Calculations on Ag4Al2Ga (space group Pm) with r2SCAN meta-GGA yield a volume of the unit cell (Z = 2) of 234.2 Å³.
With DFT (PBE), we obtain for MgAl (space group R-3m) a volume of the conventional unit cell (hexagonal axes, 6 atoms) of 117.1 Å³.
Calculations on Pt7Cu (space group Fm-3m) with rev-vdW-DF2 yield a cell volume V (Z = 4) of 479.5 Å³.
Calculations on Au2PtIn (space group P4/mmm) with r2SCAN meta-GGA yield a cell volume of 70.00 Å³ and a number of formula units Z of 1.
With r2SCAN+rVV10, we obtain for Ag5PSe4Cl2 (space group Amm2) a cell volume V of 551.8 Å³ and a number of formula units Z of 2.
With r2SCAN+rVV10, we obtain for Cs2Sn2WN4 (space group R-3) a unit cell volume (hexagonal axes) of 1338 Å³ and a number of atoms in the cell of 54.
Calculations on vanadium dioxide(M) with r2SCAN meta-GGA yield a cell volume (Z = 4) of 116.6 Å³.
With OFR2, we obtain for CaAsP2 (space group P-1) a volume of the conventional unit cell (8 atoms) of 168.4 Å³.